Computed values

crystal; space group; functional; result
Cu₃Ir₄; R3, #146; SevenNet-0 (machine-learned potential); "shear modulus (Hill average) 47.15 GPa; Young's modulus (Hill average) 132.1 GPa; elastic constant C11 310.2 GPa; elastic constant C12 196.6 GPa; elastic constant C13 171.6 GPa; elastic constant C33 294.9 GPa"
AuK₃C₄N₄; R3c, #161; PET-OMat-S (machine-learned potential); "shear modulus (Hill average) 2.54 GPa; Young's modulus (Hill average) 7.29 GPa; elastic constant C11 25.31 GPa; elastic constant C12 23.25 GPa; elastic constant C13 12.93 GPa; elastic constant C33 25.09 GPa"
Co₂Rh₂Ru; P3m1, #156; MACE-MPA-0 (machine-learned potential); "shear modulus (Hill average) 120.3 GPa; Young's modulus (Hill average) 310.3 GPa; elastic constant C11 455.6 GPa; elastic constant C12 174.0 GPa; elastic constant C13 138.8 GPa; elastic constant C33 404.2 GPa"
In₂Pd₇Ba₃; C2/m, #12; PET-MAD-S 1.6 (machine-learned potential); "shear modulus (Hill average) 26.17 GPa; Young's modulus (Hill average) 70.37 GPa; Poisson's ratio (Hill average) 0.344; longitudinal speed of sound in a polycrystal 3.547 km/s; transverse speed of sound in a polycrystal 1.729 km/s; elastic Debye temperature 206.6 K"